## AuFePd (I4mm)
r²SCAN results
ε1 at 633 nm: -7.2
imaginary part of the relative permittivity at 633 nm: 16

## Ca₂FeNPd (P4/mmm)
r²SCAN results
DOS at EF: 0.12 per eV per atom

## Ba₂HoInS₅ (Cmc2₁)
r2SCAN+rVV10 results
remark: 4f levels left out
distance to the convex hull: 5 meV/atom
density ρ: 5.00 g/cm^3

## Au4Cu3Hg (I4/mmm)
HSE06 results
calculated energy gap: 0.00 eV

## Ir₆TiZn₅ (Cmmm)
r²SCAN results
electric field gradient Vzz at Ti: -0.18 ×10²¹ V/m²
ηQ(Ti): 0.99
abs(CQ) for Ti: 1.08 MHz
maximum titanium nuclear quadrupole resonance (NQR) frequency: 0.207 MHz

## Ca₆GaN₅ (P6₃/mcm)
r2SCAN with spin–orbit coupling results
remark: The undoped crystal's own electrons and holes change the coefficient by 10 μV/K or more up to 10¹⁹ per cm³ at 900 K, and the second set's often at heavier doping and lower temperature too. Those values, of which some even have their sign reversed, hang on the gap, and on giving electrons and holes the same relaxation time. r2SCAN usually makes a gap too narrow
intrinsic σ/τ at 600 K: 0.00035 ×10¹⁸ per Ω m s
intrinsic σ/τ at 900 K: 0.021 ×10¹⁸ per Ω m s

## Sc3PtC4 (Immm)
r²SCAN results
remark: metallic, and in good metals electrons carry most of the heat
B/G ratio: 1.54
longitudinal wave velocity: 7.37 km/s
transverse elastic wave velocity vt: 4.35 km/s
average speed of sound: 4.82 km/s
Debye temp.: 630 K
minimum lattice thermal conductivity κ_min: 1.7 W/m·K

## Mo₅TaTi₂ (I4/mmm)
PBEsol results
softest optical mode frequency at q = 0 (negative if unstable): 147.8 cm⁻¹
phonon-induced electrical resistivity parallel to the basal plane at 300 K: 9.748 micro-ohm cm
phonon resistivity ρph parallel to c at T = 300 K: 9.463 micro-ohm cm
electron-phonon coupling parameter: 0.525
electronic mean free path ℓ at 300 K: 6.685 nm

## Hf₂Ni (C2/m)
r²SCAN results
number of electrons in occupied 5d states per Hf atom: 3.1
DOS-weighted average of E − EF over occupied Hf 5d states: -1.94 eV
number of electrons in occupied 3d states per Ni atom: 8.8
DOS-weighted average of E − EF over occupied Ni 3d states: -2.50 eV

## In₃Pd₅ (Cmmm)
r²SCAN results
second-order elastic constant C44: 33.9 GPa
second-order elastic constant C55: 54.4 GPa
second-order elastic constant C66: 65.2 GPa

## CaPdZn₂ (Cmcm)
r²SCAN results
second-order elastic constant C11: 114 GPa
second-order elastic constant C12: 47.4 GPa
second-order elastic constant C13: 72.7 GPa
second-order elastic constant C22: 89.0 GPa
second-order elastic constant C23: 32.2 GPa
second-order elastic constant C33: 81.2 GPa

## BiIn₃Pt₁₂ (P4/mmm)
r²SCAN results
shortest Pt–In distance: 2.81 Å
nearest-neighbour spacing d(Pt–Pt): 2.82 Å
shortest Pt–Bi distance: 2.85 Å